Boltzmann equation in r2SCAN+U predicts that MgMo2O4 (space group Fd-3m) (remark: without scattering by spins) has a lattice thermal conductivity anisotropy κ_max/κ_min at 300 K (r2SCAN+U, BTE) of 1.00, a smallest principal value of the lattice thermal conductivity tensor at 300 K from the Boltzmann transport equation with r²SCAN+U of 30.16 W m⁻¹ K⁻¹, a r2SCAN+U BTE lattice thermal conductivity κ_lat at 300 K, averaged over x, y and z of 30.16 W m⁻¹ K⁻¹ and an average lattice thermal conductivity at 300 K for a grain size of 50 nm (r2SCAN+U) of 9.4 W m⁻¹ K⁻¹.

Boltzmann equation in r2SCAN+U predicts that the scandium molybdenum oxide ScMoO₄ (space group Pbcn, no. 60) (remark: without scattering by spins) has a lattice thermal conductivity anisotropy κ_max/κ_min at 300 K (r2SCAN+U, BTE) of 1.14, a smallest principal value of the lattice thermal conductivity tensor at 300 K from the Boltzmann transport equation with r²SCAN+U of 6.19 W m⁻¹ K⁻¹ and an isotropically averaged lattice contribution to the thermal conductivity at 300 K (DFT+U, r2SCAN functional) of 6.51 W m⁻¹ K⁻¹.

Boltzmann equation in r2SCAN+U gives the lithium nickel oxide Li₃Ni₅O₁₀ (space group P1, no. 1) (remark: without scattering by spins) a lattice thermal conductivity anisotropy κ_max/κ_min at 300 K (r2SCAN+U, BTE) of 4.97, a smallest principal value of the lattice thermal conductivity tensor at 300 K from the Boltzmann transport equation with r²SCAN+U of 2.70 W m⁻¹ K⁻¹, a r2SCAN+U BTE lattice thermal conductivity κ_lat at 300 K, averaged over x, y and z of 9.48 W m⁻¹ K⁻¹ and an average lattice thermal conductivity at 300 K for a grain size of 50 nm (r2SCAN+U) of 5.9 W m⁻¹ K⁻¹.